Task: estimate the r2SCAN result for YMgAu6 (space group C2/m).
Answer: unscreened plasma energy of the conduction electrons 5.91 eV, minimum unscreened plasma energy over polarizations 5.43 eV, localized surface plasmon resonance quality factor −ε_1/ε_2 at 633 nm 1.2, opaque-surface solar absorptance α_sol 29 %, fraction of daylight transmitted by a 10-nm-thick film 35 % and hyperbolic window width 0.00 eV

Q: What does r2SCAN give for tetragonal NbEuO4?
A: The magnetic moment per atom is 1.00 μB per atom.

Q: What does r2SCAN give for Fe5Co3 (space group P4/mmm)?
A: The 3d-projected local density of states at the Fermi level per eV per iron atom is 0.34 and the 3d-projected local density of states at the Fermi level per eV per cobalt atom is 0.14.

Task: estimate the r²SCAN+rVV10 with HSE06 band edges result for Al(Ge) in Ba2GeS4 (space group Pnma) (remark: The perfect crystal gains by a distortion that a defect or a carrier set off in another calculation, so it is probably unstable at 0 K, and these numbers are for the undistorted form).
Answer: no. of unpaired e⁻ (charge +1) 0.00, no. of unpaired e⁻ (charge 0) 1 and no. of unpaired e⁻ (charge -1) 0.00

Task: estimate the HSE06 result for monoclinic Cu2SiS3 (under an applied pressure of 2.5 GPa).
Answer: CBM effective mass 0.29 m₀

Q: What does r²SCAN+rVV10 give for CsZnNpTe3 (space group Cmcm)?
A: The depth of the other spin channel's band edge below the valence band maximum is 1.04 eV and the E_CBM(opposite spin) − E_CBM is 0.29 eV.

Task: estimate the r2SCAN result for Sn2CoLa6S14 (space group P3).
Answer: distance to the convex hull 11 meV per atom, atomisation energy per atom 5.13 eV per atom, density ρ 4.69 g/cm³ and formation energy E_f calculated with spin–orbit coupling (SOC) -1.821 eV per atom
In experiments on La3Co0.5SnS7 (alloy, hexagonal, P63), the density is 4.782 g/cm³ (calculated from lattice parameters).

Task: estimate the r²SCAN+rVV10 result for C4H8ClNO2S (space group P2_1/c).
Answer: number of electrons in occupied 2p states per C atom 2.7, centroid of the occupied C 2p PDOS (E_VBM = 0) -4.97 eV, number of electrons in occupied 1s states per H atom 0.5, centroid of the occupied H 1s PDOS (E_VBM = 0) -5.86 eV, number of electrons in occupied 2p states per O atom 4.8 and centroid of the occupied O 2p PDOS (E_VBM = 0) -4.36 eV